DFT results

[DFT (r2SCAN)] Cs4HBr3 (space group Cmmm), neutral H interstitial (H_{i}), 32-atom cell, μ_i = μ_i(pure element): E_f = 0.75 eV
[DFT (r2SCAN)] Ta2SnSe4 (space group Cm), neutral Ta-on-Se antisite (3-fold site), 35-atom cell, from the pure elements: E_f = 3.53 eV
[vdW-DF3-opt2] B6N5P (space group Pmm2), neutral B vacancy (site 2 of 4), 48-atom cell, from the pure elements (remark: doubtful: it includes the strain energy of another functional's geometry): E_f = 5.09 eV
[DFT (r2SCAN)] Zr2Ge (space group P-62m), neutral Zr vacancy (V_{Zr}), Wyckoff site 3g, x = 0.74, y = 0, z = 0.5, zirconium-rich environment: E_f = 2.95 eV
[DFT (r2SCAN)] Cd2HgTe3 (space group P3m1), neutral Cd vacancy (V_{Cd}) (site 4 of 4), 36-atom cell, μ_i = μ_i(pure element) (remark: doubtful): E_f = 2.80 eV
[r2SCAN+D3(BJ)] Hf5S8Se2 (space group P3m1), neutral Se-on-S antisite defect (Se_{S}) (site 8 of 8), 45-atom cell, μ_i = μ_i(pure element): E_f = 0.51 eV
[hybrid DFT (HSE06)] Sr2Rh3PtGa4 (space group P-4m2), neutral Pt-on-Ga antisite defect (Pt_{Ga}) (site 2 of 3), 30-atom cell, μ_i = μ_i(pure element) (remark: doubtful: it includes the strain energy of another functional's geometry): E_f = 0.84 eV
[hybrid DFT (HSE06)] Ir5In2Sn5 (space group I4mm), neutral Sn vacancy (V_{Sn}) (site 1 of 2), 36-atom cell, μ_i = μ_i(pure element) (remark: doubtful: it includes the strain energy of another functional's geometry): E_f = 3.43 eV